First-principles data

When holes in UH12C8O6 in P-1, no. 2 is calculated with r2SCAN+SOC, the maximum power factor divided by relaxation time at 300 K is 11 ×10¹⁰ W/(m K² s), the maximum power factor divided by relaxation time at 600 K is 10 ×10¹⁰ W/(m K² s) and the maximum power factor divided by relaxation time at 900 K is 8.9 ×10¹⁰ W/(m K² s).

When orthorhombic Al1 As1 In1 Sb1 in Pmm2 is calculated with PBEsol, the direction-averaged hole mass m$_h$ (harmonic mean) is 0.073 m_e.

We ran r²SCAN on NiV4S8 in C2/m and found that its formation energy relative to the convex hull is 22 meV per atom, its atomization energy per atom is 4.64 eV atom⁻¹ and its density ρ is 3.91 g/cm^3.

We ran r2SCAN+U on tetragonal Hf1 O4 W1 in I4$_1$/amd (remark: without scattering by spins) and found that its BTE-calculated LTC along the a axis at 300 K using r2SCAN+U is 15.21 W/mK, its lattice thermal conductivity along the b axis at 300 K (BTE, r2SCAN+U) is 15.21 W/mK, its c-axis lattice thermal conductivity at 300 K from the Boltzmann transport equation with r2SCAN+U is 14.62 W/mK, its largest eigenvalue of κ$_{lat}$ (r2SCAN+U, phonon BTE, T = 300 K) is 15.21 W/mK and its average lattice thermal conductivity of the isotopically pure crystal at 300 K (BTE, r2SCAN+U) is 15.07 W/mK.

When the Mo$_\text{Au}$ defect in L10 AuCu (sublattice concentration 1/16) is calculated with LDA, the density of states within about 0.4 eV of the Fermi energy is 0.380 states/eV per atom.

We ran SevenNet-l3i5 (machine-learned potential) on cubic As1 Cu3 in Pm$\bar{3}$m (remark: without LO-TO splitting) and found that its highest optical phonon frequency at Γ is 347 cm-1.

When cubic Co7 Sn1 in Fm$\bar{3}$m is calculated with SCAN, the density of states within about 0.2 eV of the Fermi energy is 0.491 states/eV per atom, the spin polarisation near the Fermi level is -19.69 % and the largest local spin magnetic moment μ$_{spin}$ is 1.671 Bohr magnetons.

When electron carriers in monoclinic Hg1 Mg1 S2 in Cm is calculated with r2SCAN+SOC, the Seebeck coefficient at 300 K and a carrier concentration of 1e+18 cm⁻³ is -292 μV/K, the Seebeck coefficient at 300 K and a carrier concentration of 1e+19 cm⁻³ is -120 μV/K and the Seebeck coefficient at 300 K and a carrier concentration of 1e+20 cm⁻³ is -33 μV/K.

When the SnSe (010) (Cmcm)/ZnTe (110) heterojunction, lattice match 2 is calculated with r2SCAN+rVV10 with HSE06 band edges, the hole barrier from SnSe into ZnTe is 0.727 eV and the electron barrier from ZnTe into SnSe is -0.818 eV.

We ran r2SCAN+DMFT at 600 K with a fixed double counting, paramagnetic on VPd6Tl in Fm-3m (double counting: fixed, bands: r2scan, kelvin: 600) and found that its E$_g$ (DMFT, paramagnetic) is 0.0 eV, its largest dynamically screened local magnetic moment along a single axis in the paramagnetic phase (DMFT) is 2.13 Bohr magnetons and its largest equal-time local moment along one axis in DMFT is 2.59 Bohr magnetons.

When ScZrIn in P63/mmc is calculated with r²SCAN, the unscreened plasma frequency is 1.50 eV, the v$_F$,rms is 2.25 ×10⁵ m/s, the product of electrical resistivity ρ and carrier mean free path λ is 52.0 ×10⁻¹⁶ Ω m², the minimum plasma frequency is 1.43 eV, the largest intraband plasma frequency is 1.62 eV and the ρλ product along the best axis is 47.3 ×10⁻¹⁶ Ω m².

When tetragonal Mo1 Nb1 O6 Sn1 in P4$_2$nm is calculated with r2SCAN+U, the effective mass of holes in the a–b plane is 2.3 m_e.